DFT results

According to SOGGA, ZrScPd16 (C2/m) has an enthalpy of formation of -0.41 eV per atom.
According to HSE06, the H–Si complex (H_i–Si_C) in diamond (carbon) has a magnetic moment (q = +1) of 0 Bohr magnetons and a magnetic moment (q = -1) of 0 Bohr magnetons.
At the r2SCAN level, Sr2Zr3O8 (C2/m, monoclinic) (calculated at 600 K) shows a median phonon MFP for thermal transport of 23 nm, a thermal-conductivity-weighted median phonon group velocity of 3.0 km s⁻¹ and a median lifetime of heat-carrying phonons of 7.0 ps.
According to HSE06+SOC, valence-band holes in Mg3MoO6 (R3, rhombohedral) has an absolute Seebeck coefficient S(T = 900 K) at doping level N = 1e+18 cm⁻³ of 856 uV/K, an absolute Seebeck coefficient S(T = 900 K) at doping level N = 1e+19 cm⁻³ of 658 uV/K, an absolute Seebeck coefficient S(T = 900 K) at doping level N = 1e+20 cm⁻³ of 460 uV/K and an absolute Seebeck coefficient S(T = 900 K) at doping level N = 1e+21 cm⁻³ of 265 uV/K.
According to r2SCAN, ZnGaON (Pmc21, orthorhombic) has a maximum longitudinal piezoelectric modulus e of 0.64 C/m2, a maximum longitudinal piezoelectric strain constant of 3.9 pC/N, a maximum shear piezoelectric charge constant of 6.4 pC/N, an unsigned hydrostatic piezo coefficient dh of 1.2 pC/N, a piezoelectric voltage constant g33 maximized over crystal orientation of 36.8 mV m/N and a largest squared thickness coupling factor of 1.4 %.
According to r2SCAN+rVV10, SrCaMgAs2 (Cmc21, orthorhombic) has a strontium electric field gradient (Vzz) of 4.47 ×10²¹ V/m², an EFG asymmetry parameter η at the Sr site of 0.37, a magnitude of the Sr quadrupole coupling constant of 33.0 MHz, a frequency of the uppermost Sr NQR line of 5.43 MHz, a calcium electric field gradient (Vzz) of 1.69 ×10²¹ V/m² and an EFG asymmetry parameter η at the Ca site of 0.14.
According to r2SCAN+SOC, Pd replacing Rh (Pd_Rh) (next to 6 Sc and 2 Zr) in Sc5ZrRh6 (C2/m, monoclinic) (site fraction 1/18) (remark: doubtful: it includes the strain energy of another functional's geometry) has a substitution energy of 0.45 eV.
At the r2SCAN level, GaIrO4 (P21/c) shows a resistivity × MFP, worst axis of 438 ×10⁻¹⁶ Ω m².
According to r2SCAN, YMoGa (P4/nmm, tetragonal) has a volume per atom of 20.2 Å³ per atom.
According to r2SCAN, AgTi4S8 (C2/m, monoclinic) has a position of the reflectivity dip of 420 nm and a reflectivity at the dip of 23 %.
At the r2SCAN level, Cs2K4Pd3C6 (P31m, trigonal) shows a magnetic moment of 0.00 μB per atom.
At the r2SCAN+rVV10 with HSE06 band edges level, Sb replacing Ge (Sb_Ge) in stannite Ag2CdGeSe4 (growth conditions most conducive to defect formation) shows a formation energy E_f of the defect with charge +1 for a Fermi level at the top of the valence band of 0.27 eV, a formation energy E_f of the defect with charge 0 for a Fermi level at the top of the valence band of 0.94 eV and a formation energy E_f of the defect with charge -1 for a Fermi level at the top of the valence band of 1.94 eV.
At the LDA level, a Fe substitutional (Fe_Nb) in body-centered cubic niobium (site fraction 1/32) shows a D(E) averaged from about 0.4 eV below to about 0.4 eV above EF of 1.338 states/eV per atom.
According to r2SCAN+rVV10, Ag2CdSiTe2Se2 (Fmm2, orthorhombic) has a calculated electronic band gap of 0.42 eV.
According to r2SCAN, Gd2Ti2O7 (Cmc21) has an energy above the ground-state hull of 30 meV atom⁻¹, a cohesive energy (E_coh) of 6.95 eV per atom and a calculated density of 6.55 g/cm³. Experiment gives Gd2Ti2O7 (Fd-3m) a density of 6660 kg/m³.
According to r2SCAN+SOC, electrons in CuInMo2O8 (C2/c) (remark: The undoped crystal's own electrons and holes change the coefficient by 10 μV/K or more up to 10¹⁹ per cm³ at 600 K and up to 10²⁰ at 900 K, and the second set's often at heavier doping and lower temperature too. Those values hang on the gap, and on giving electrons and holes the same relaxation time. r2SCAN usually makes a gap too narrow. HSE06 gives these bands a gap of 1.18 eV) has an absolute Seebeck coefficient S(T = 600 K) at doping level N = 1e+18 cm⁻³ of -234 uV/K, an absolute Seebeck coefficient S(T = 600 K) at doping level N = 1e+19 cm⁻³ of -436 uV/K, an absolute Seebeck coefficient S(T = 600 K) at doping level N = 1e+20 cm⁻³ of -321 uV/K and an absolute Seebeck coefficient S(T = 600 K) at doping level N = 1e+21 cm⁻³ of -132 uV/K.